{"compound": "Ca3C3Cl2", "space_group": "No. 63", "method": "r²SCAN", "remark": "has imaginary modes; without LO-TO splitting", "highest zone-center phonon [cm-1]": 1784}
{"compound": "perovskite NiLuO3", "space_group": "No. 62", "method": "r²SCAN+U fit to orders, Monte Carlo", "Curie temperature by the fit to orders [K]": 568}
{"compound": "ZrZn2F8", "space_group": "No. 12", "system": "at a temperature of 300 K", "method": "r²SCAN", "frequency below which heat is carried in 100 nm grains (50%) [cm-1]": 60, "frequency below which heat is carried in 100 nm grains (90%) [cm-1]": 233}
{"compound": "Ti3GeN", "space_group": "No. 63", "method": "r²SCAN", "unscreened plasma energy of free electrons [eV]": 3.26, "least unscreened plasma energy over polarisations [eV]": 2.20, "lowest plasmon [eV]": 16.83, "sunlight absorbed by an opaque piece [%]": 46, "daylight through a 10 nm film [%]": 29, "width of hyperbolic range [eV]": 0.00}
{"compound": "ZnCd5Se2Te4", "space_group": "No. 156", "method": "PBEsol", "lowest optical phonon at the zone centre (negative if imaginary) [cm⁻¹]": 19.14}
{"compound": "GaMgSm", "space_group": "No. 189", "system": "p-type transport", "method": "r²SCAN + SOC", "remark": "The undoped crystal's own electrons and holes change the coefficient by 10 μV/K or more up to 10²⁰ per cm³ at 300 K, up to 10²¹ at 600 K and up to 10²¹ at 900 K, and the second set's often at heavier doping and lower temperature too. Those values, of which some even have their sign reversed, hang on the overlap, and on giving electrons and holes the same relaxation time. r2SCAN can close a real gap. In the DFT code and without spin-orbit coupling, HSE06 gives these bands no gap", "highest power factor over relaxation time (300 K) [×10¹⁰ W/(m K² s)]": 2.4, "highest power factor over relaxation time (600 K) [×10¹⁰ W/(m K² s)]": 7.2, "highest power factor over relaxation time (900 K) [×10¹⁰ W/(m K² s)]": 7.6}
{"compound": "Fr2AgScBr6", "space_group": "Fm-3m", "method": "r²SCAN+rVV10", "nearest neighbours (Sc–Br) [Å]": 2.65, "nearest neighbours (Ag–Br) [Å]": 2.83, "nearest neighbours (Fr–Br) [Å]": 3.88}
{"compound": "Ag2CdSiSe2S2", "space_group": "Fmm2", "system": "at 300 K", "method": "r²SCAN", "cubic forces at classical thermal displacements percent of harmonic": 22, "four phonon percent of heat carrying phonons scattering": 31, "tunnelling percent of conductivity": 21}
{"compound": "ZnGdSbO", "space_group": "No. 129", "method": "r²SCAN", "mean field temperature [K]": 13, "Curie Weiss temperature [K]": -30, "magnon bandwidth [meV]": 0.99, "fastest magnon speed [km/s]": 0.24}
{"compound": "Mg4TeSe2S", "space_group": "No. 115", "method": "HSE06", "theoretical least direct gap [eV]": 3.01}
{"compound": "IrMnS4", "space_group": "No. 14", "method": "r²SCAN", "shear modulus [GPa]": 140, "Young's modulus [GPa]": 332}
{"compound": "Cd2BaCs2Se4(010) surface", "space_group": "No. 12", "system": "slab thickness = 8.9 Å", "method": "HSE06", "surface ionization energy [eV]": 4.48}
{"compound": "GaZr4C2", "space_group": "No. 63", "method": "PBEsol", "density [g/cm³]": 6.78, "energy above competing phases [meV/atom]": 28, "states at Fermi level [per eV per atom]": 0.51}
{"compound": "BePbK2Br6", "space_group": "No. 146", "method": "r²SCAN shifted to the HSE06 gap + SOC", "refractive index at long wavelengths": 1.79, "electronic permittivity": 3.20, "refractive index at 589 nm": 1.84, "birefringence at long wavelengths": 0.073, "birefringence at 589 nm": 0.084, "Abbe number": 19}
{"compound": "Zr2SeS3", "space_group": "No. 12", "system": "Ni substituting for Zr, most favourable growth environment for this defect, position 4i, (x, y, z) = (0.25, 0, 0.12)", "method": "r²SCAN+rVV10 with HSE06 band edges", "remark": "further charges may be stable", "formation energy with Fermi level at valence band top (charge 0) [eV]": 1.81, "formation energy with Fermi level at valence band top (charge -1) [eV]": 2.45, "formation energy with Fermi level at valence band top (charge -2) [eV]": 3.41, "formation energy with Fermi level at valence band top (charge -3) [eV]": 5.35}
{"compound": "Cu2SiSe3", "space_group": "Cc", "method": "r²SCAN+rVV10", "bulk modulus [GPa]": 76}
{"compound": "ScCu6Au6", "space_group": "Immm", "method": "r²SCAN", "mean Bader basin volume (Sc) [Å³]": 11.1, "mean Bader basin volume (Cu) [Å³]": 11.1, "mean Bader basin volume (Au) [Å³]": 20.0}
{"compound": "Ga2CO", "space_group": "No. 115", "method": "PET-OMat-S (machine-learned potential)", "lowest optical phonon at the zone centre (negative if imaginary) [cm⁻¹]": 169.1, "mean lattice thermal conductivity at 300 K [W/(m K)]": 23.29, "lattice thermal conductivity across the c axis at 300 K [W/(m K)]": 26.52, "lattice thermal conductivity along the c axis at 300 K [W/(m K)]": 16.82, "mean lattice thermal conductivity at 300 K with a single isotope of each element [W/(m K)]": 23.85}
{"compound": "IrTa", "space_group": "No. 63", "method": "HSE06", "density of states within about 0.2 eV of the Fermi level [states/eV per atom]": 0.320, "mean Fermi velocity [10⁵ m/s]": 3.410}
{"compound": "fcc Au(111)/cubic Rb2Te(111) junction", "method": "r²SCAN+rVV10", "shortest distance across [Å]": 2.93, "interface dipole [eV]": 3.24}
{"compound": "interface between Pt(001) and TeO2(101)", "method": "r²SCAN+rVV10 with HSE06 band edges", "electron barrier [eV]": 2.12}
{"compound": "NpTl2F6", "space_group": "No. 136", "method": "r²SCAN+U", "field gradient Vzz (Tl) [×10²¹ V/m²]": 6.24, "field gradient's asymmetry (Tl)": 0.93}
{"compound": "CdMnP", "space_group": "P4/nmm", "method": "HSE06", "theoretical band gap [eV]": 0.00}
{"compound": "CuIr2W", "space_group": "No. 139", "method": "BLYP", "theoretical band gap [eV]": 0.00}
{"compound": "TaTiK2S4", "space_group": "No. 194", "method": "r²SCAN", "formation energy [eV/atom]": -1.44}
{"compound": "MnPO4F", "space_group": "No. 2", "system": "at a temperature of 300 K", "method": "r²SCAN+U", "frequency below which heat is carried in 100 nm grains (50%) [cm-1]": 111, "frequency below which heat is carried in 100 nm grains (90%) [cm-1]": 322}
{"compound": "CeLi2CsBr6", "space_group": "No. 148", "method": "r²SCAN+U", "electrons per atom (filled shells, Cs 5p)": 6.0, "band centre from the valence band top (filled shells, Cs 5p) [eV]": -8.01, "electrons per atom (filled shells, Ce 5d)": 1.6, "electrons per atom (filled shells, Ce 4f)": 1.2, "band centre from the valence band top (filled shells, Ce 4f) [eV]": -0.18, "electrons per atom (filled shells, Br 4p)": 5.5}
{"compound": "VNiAsO6", "space_group": "No. 163", "method": "r²SCAN+U", "remark": "has imaginary modes; without LO-TO splitting", "highest zone-center phonon [cm-1]": 745}
{"compound": "YAuOTe", "space_group": "Cmme", "method": "r²SCAN", "electron effective mass [m_e]": 0.59}
{"compound": "Ba3Mg4Zn4", "space_group": "Immm", "method": "r²SCAN", "resistivity times mean free path along worst axis [×10⁻¹⁶ Ω m²]": 24.4}
{"compound": "YAg3Ni4O12", "space_group": "Im-3", "method": "r²SCAN+U", "formation energy [eV/atom]": -1.08}
{"compound": "NpSrF6", "space_group": "No. 225", "method": "r²SCAN", "site moments (Np) [μB]": 2.57}